Calculated properties

Task: estimate the PET-MAD-S 1.6 (machine-learned potential) result for Al2Tl2P2SbAs (No. 6).
Answer: cell volume 212.8 Å³ and number of formula units Z 1

Q: What does r2SCAN meta-GGA give for Ca5Sr2Ba2 (No. 12)?
A: The cell volume (Z = 2) is 919.4 Å³ and the volume per atom is 51.08 Å³.

Q: What does GAM give for Cs2HfBr6 (cesium hexabromohafnate) (No. 166)?
A: The cell volume (hexagonal axes) is 1053 Å³ and the number of atoms in the cell is 27.

Task: estimate the DFT (PBEsol) result for CsCl-type TlI (Pm-3m).
Answer: cell volume 70.81 Å³ and number of formula units Z 1

Q: What does DFT (PBEsol) give for CdRbF2Br (No. 99)?
A: The cell volume (Z = 1) is 120.1 Å³ and the volume per atom is 24.02 Å³.

Task: estimate the r2SCAN+D4 result for Ga4InAgTe2S2Se4 (No. 3).
Answer: cell volume 364.2 Å³ and number of atoms in the cell 14

Task: estimate the MACE-MPA-0 (machine-learned potential) result for AlInSc2O6 (No. 146).
Answer: cell volume (hexagonal axes) 341.8 Å³ and number of formula units Z 3

Task: estimate the DFT (PBEsol) result for cubic Sr2Si (Fm-3m).
Answer: cell volume 430.0 Å³ and number of atoms in the cell 12